DFT results

SnGeO4 (Pmmm, orthorhombic) by DFT-LDA → cell volume V 125.4 Å³, number of formula units Z 2
K4IrCuSn9 (I4mm, tetragonal) by r2SCAN+rVV10 → cell volume V 1017 Å³, number of formula units Z 2
TiPN3 (Cmcm, orthorhombic) by r2SCAN meta-GGA → cell volume V 184.2 Å³, number of formula units Z 4
YFe3 (Pm-3m, cubic) by r2SCAN meta-GGA → cell volume V (Z = 1) 62.96 Å³
MgIr2In (Fm-3m, cubic) by r2SCAN+rVV10 → cell volume V 250.6 Å³, number of atoms in the cell 16
Ta2WSi6 (C222, orthorhombic) by GGA-PBE → cell volume V 258.4 Å³, number of atoms in the cell 18
delta′-niobium(III) nitride (P6_3/mmc, hexagonal) by DFT-LDA → cell volume V 41.99 Å³, number of atoms in the cell 4
ilmenite-type NiMnO3 (R-3, rhombohedral) by r2SCAN+rVV10 → cell volume V (hexagonal axes) 276.9 Å³, number of formula units Z 6
Ga2BiSbO8 (Immm, orthorhombic) by HSE06 hybrid DFT → cell volume V 269.2 Å³, number of atoms in the cell 24
ordered Hf0.5Ti0.5Te2 (P2/c, monoclinic) by r2SCAN+D3(BJ) → cell volume V 346.5 Å³, number of atoms in the cell 12
TiNiGe2 (Pmn21) by SevenNet-0 (machine-learned potential) (remark: doubtful: it relaxed to a cell whose proportions differ from the given one's by over 8%) → cell volume V (Z = 2) 118.4 Å³
ordered Mg0.5Cd0.5Te (Pmc2_1, orthorhombic) by LDA+U → cell volume V (8 atoms) 260.9 Å³
Y3C (Immm) by HSE06 hybrid DFT → cell volume V 206.4 Å³, number of atoms in the cell 8
CaRhSb (P213) by r2SCAN meta-GGA → cell volume V 303.4 Å³, number of atoms in the cell 12, volume per atom 25.28 Å³
SrGeSO6 (P312, trigonal) by r2SCAN meta-GGA → cell volume V (Z = 1) 105.7 Å³
La4Ag2N (P2_1/m, monoclinic) by r2SCAN meta-GGA → cell volume V 423.9 Å³, number of atoms in the cell 14
MgZn5Y4Mn2 (I4mm) by GGA-PBEsol → cell volume V (24 atoms) 466.9 Å³, volume per atom 19.45 Å³
Ag3In2Ge (P6/mmm, hexagonal) by HISS → cell volume V 133.6 Å³, number of formula units Z 1
Fe2Au3 (I4/mmm, tetragonal) by MACE-MPA-0 (machine-learned potential) → cell volume V (Z = 2) 157.7 Å³
Pt2Pb3Se3Te2 (R-3m, rhombohedral) by r2SCAN meta-GGA → cell volume V (hexagonal axes, Z = 3) 770.3 Å³
GaBAsSb (R3m, rhombohedral) by DFT-LDA → cell volume V (hexagonal axes, Z = 3) 237.7 Å³, volume per atom 19.81 Å³
ordered GaP0.5As0.5 (Pmn2_1, orthorhombic) by GFN1-xTB (tight binding) → cell volume V 185.5 Å³, number of atoms in the cell 8
Ru2GeSi (P2_1, monoclinic) by r2SCAN meta-GGA → cell volume V 109.3 Å³, number of formula units Z 2
TlMn2Se4 (P2/m, monoclinic) by r2SCAN meta-GGA → cell volume V 181.2 Å³, number of formula units Z 1